First-principles data

TaPaO5 in C2/c by r2SCAN+rVV10 → D$_{calc}$ 8.28 g/cm³, energy above the convex hull of competing phases -1 meV atom⁻¹, E$_{coh}$ 7.72 eV atom⁻¹
massicot (PbO), chlorine incorporated on the oxygen sublattice (Cl$_{O}$), at the defect's most favorable μ limit by r2SCAN+rVV10 with HSE06 band edges (remark: further charges may be stable) → formation energy in the +1 charge state with the Fermi level at the valence band maximum -0.45 eV, formation energy in the -1 charge state with the Fermi level at the valence band maximum 5.44 eV
Cd$_{2}$Hg$_{2}$Zn$_{3}$Te$_{7}$ in R3m by PBEsol0+SOC → atomic volume 31.2 Å³ per atom
Ta$_{2}$MoO$_{8}$ in Cmm2 by B3LYP → computed min. direct gap 3.091 eV